Simulation summary

According to r2SCAN+U, monoclinic FePdF6 [C2/m] has a current spin polarization P (maximized over direction) of 0.0 %, a largest altermagnetic splitting between spin-up and spin-down bands of 0.00 eV and an average AM spin splitting of 0.000 eV.
At the DFT (r2SCAN) level, diaspore-type Fe(OH)F shows a current spin polarization P (maximized over direction) of 0.0 %, a largest altermagnetic splitting between spin-up and spin-down bands of 0.00 eV, an average AM spin splitting of 0.000 eV and an energy of the lowest non-altermagnetic order relative to the lowest altermagnetic order of -176.7 meV per magnetic atom.
At the r2SCAN+U level, K3CrO4 [I-42m] shows a current spin polarization P (maximized over direction) of 0.0 %, a largest altermagnetic splitting between spin-up and spin-down bands of 0.00 eV and an average AM spin splitting of 0.000 eV.
At the r2SCAN+rVV10 level, KFeTaN3 [Cc] shows a current spin polarization P (maximized over direction) of 0.0 %, a largest altermagnetic splitting between spin-up and spin-down bands of 0.00 eV, an average AM spin splitting of 0.000 eV and an energy of the lowest non-altermagnetic order relative to the lowest altermagnetic order of -0.8 meV per magnetic atom.
At the DFT (r2SCAN) level, orthorhombic NiO(OH) [Pmn2_1] shows a current spin polarization P (maximized over direction) of 0.0 %, a largest altermagnetic splitting between spin-up and spin-down bands of 0.00 eV, an average AM spin splitting of 0.000 eV and an energy of the lowest non-altermagnetic order relative to the lowest altermagnetic order of -185.1 meV per magnetic atom.